{"compound": "rhombohedral indium monotelluride", "space_group": "#160", "method": "r2SCAN+rVV10", "unit cell volume (hexagonal axes) [Å³]": 429.2, "number of atoms in the cell": 12}
{"compound": "Fe6Al5Ge", "space_group": "Cmmm", "method": "PET-OMat-S (machine-learned potential)", "unit cell volume (Z = 2) [Å³]": 284.5}
{"compound": "GaAl2BAs4", "space_group": "Pmm2", "method": "MACE-MPA-0 (machine-learned potential)", "unit cell volume [Å³]": 168.5, "number of formula units Z": 1}
{"compound": "tetragonal SrAu2CuSn", "space_group": "#119", "method": "PET-MAD-S 1.6 (machine-learned potential)", "unit cell volume [Å³]": 223.8, "number of formula units Z": 2, "volume per atom [Å³]": 22.38}
{"compound": "hexagonal CrMoC2", "space_group": "#187", "method": "MACE-MPA-0 (machine-learned potential)", "unit cell volume [Å³]": 37.81, "number of formula units Z": 1, "volume per atom [Å³]": 9.453}
{"compound": "Cu2WSe4", "space_group": "P-42m", "method": "LDA", "unit cell volume (Z = 1) [Å³]": 157.6, "volume per atom [Å³]": 22.51}
{"compound": "cubic PdAsS", "space_group": "#198", "method": "MACE-MPA-0 (machine-learned potential)", "unit cell volume [Å³]": 215.9, "number of atoms in the cell": 12, "volume per atom [Å³]": 17.99}
{"compound": "triclinic AlPO3Se", "space_group": "#1", "method": "r2SCAN+rVV10", "unit cell volume [Å³]": 104.7, "number of formula units Z": 1}
{"compound": "pilsenite (Bi4Te3)", "space_group": "#166", "method": "SevenNet-0 (machine-learned potential)", "unit cell volume (hexagonal axes) [Å³]": 754.6, "number of formula units Z": 3}
{"compound": "TiPt2S3Se3", "space_group": "P3m1", "method": "vdW-DF-C09", "unit cell volume (9 atoms) [Å³]": 177.4}
{"compound": "ScHf2", "space_group": "Fd-3m", "method": "PBE", "unit cell volume [Å³]": 583.9, "number of formula units Z": 8}
{"compound": "rocksalt titanium carbide", "method": "PBE", "unit cell volume [Å³]": 81.42, "number of atoms in the cell": 8}
{"compound": "hexagonal BiSc3Te2", "space_group": "#194", "method": "r2SCAN", "unit cell volume (Z = 2) [Å³]": 317.2}
{"compound": "hexagonal Co6AgNi", "space_group": "#187", "method": "PBEsol", "unit cell volume (Z = 1) [Å³]": 89.55}
{"compound": "trigonal Ti3Cr3CN5", "space_group": "#156", "method": "PBEsol", "unit cell volume (Z = 1) [Å³]": 106.9}
{"compound": "Mo4Ga20Te", "space_group": "I4/m", "method": "r2SCAN", "unit cell volume (Z = 2) [Å³]": 888.0, "volume per atom [Å³]": 17.76}